Calculated properties

We ran Boltzmann transport at a constant relaxation time (r²SCAN's bands fitted to HSE06's, with spin-orbit coupling) on Ga₂SiTe (I4̄2d) (temperature: 900, bands: hse06, doping: 19) and found that its Seebeck coefficient with 10¹⁹ electrons per cm³ at 900 K from the bands alone is -498 μV/K, its conductivity mass with 10¹⁹ electrons per cm³ at 900 K is 0.42 mₑ, its complexity factor with 10¹⁹ electrons per cm³ at 900 K is 7.4, its peak power factor with electrons at 900 K for 10 fs is 131.9 μW/(cm K²), its peak power factor with electrons at 900 K for 10 fs along the best axis is 144.7 μW/(cm K²) and its ratio of the best axis's peak power factor with electrons at 900 K to the worst axis's at that doping is 1.4.